Q: What does full matrix elements in PBEsol, on HSE06's bands give for Mg2ZnS3 (Cc, #9) (carriers: electrons)?
A: The electron mobility calculated with full electron–phonon matrix elements is 270 cm² V⁻¹ s⁻¹.

Q: What does full matrix elements in PBEsol, on HSE06's bands give for antifluorite magnesium silicide?
A: The electron mobility calculated with full electron–phonon matrix elements is 610 cm² V⁻¹ s⁻¹.

Q: What does full matrix elements in PBEsol, on HSE06's bands give for Ag2GeS3 (Cc, #9)?
A: The electron mobility calculated with full electron–phonon matrix elements is 460 cm² V⁻¹ s⁻¹.